First-principles data

| Crystal | Symmetry | System | Theory | Remark | Result |
|---|---|---|---|---|---|
| W2Co3Cu | R-3m | - | HSE06 hybrid DFT | doubtful: the cells may be in different spin or electronic states, so their differences needn't come from the stated change | wavenumber of the lowest-lying optical phonon at the Brillouin zone centre (negative if imaginary) 109.4 cm^-1 |
| TlPTeO₅ | P1̄, No. 2 | - | r2SCAN meta-GGA | - | average on-site IFC (Tl) 35 N/m; average on-site IFC (P) 949 N/m; average on-site IFC (Te) 376 N/m; average on-site IFC (O) 287 N/m |
| PbCuAsO4 | P-1 | at 300 K | r2SCAN meta-GGA | - | median speed of heat-carrying phonons along the highest-κ direction 1.7 km s⁻¹; median lifetime of the phonons responsible for heat conduction along the easiest heat-flow direction 14 ps |
| In₂Sn₂S₅ | C2/m, No. 12 | - | r2SCAN+rVV10 | - | bulk modulus −V(∂P/∂V) 31.0 GPa |
| SrYAgCl₆ | P3̄1c, No. 163 | - | r2SCAN+rVV10 | - | V_zz at the Y nucleus -0.36 ×10²¹ V/m²; EFG asymmetry parameter η at the Y site 0.00; V_zz at the Cl nucleus -4.85 ×10²¹ V/m²; EFG asymmetry parameter η at the Cl site 0.46; abs(C_Q) for Cl 9.58 MHz; position of the highest-frequency peak in the chlorine NQR spectrum 4.96 MHz |
| HfNb₃C₄ | Pm3̄m, No. 221 | - | r2SCAN meta-GGA | - | intraband plasma energy at the r2SCAN level 6.76 eV; r2SCAN square-wire resistivity ρ (w = 8 nm, T = 300 K) 32.5 μΩ cm; ρ_ph(77 K) from Ziman's formula with r2SCAN 3.43 μΩ cm; r2SCAN Drude scattering time τ at 300 K 4.2 fs; temperature coefficient of resistivity (TCR) due to electron-phonon scattering at 300 K, calculated with r2SCAN 0.402 % per K; ratio of the largest to the smallest principal resistivity 1.00 |
| Pb₂P₂S₆ | P2₁/c, No. 14 | - | r2SCAN meta-GGA | - | 46 component of the elastic stiffness tensor in Voigt notation -0.9 GPa |
| Y₃MgNi₈ | R3m, No. 160 | - | r2SCAN meta-GGA | - | worst-axis resistivity scaling figure of merit ρ_0 × λ 18.6 ×10⁻¹⁶ Ω m² |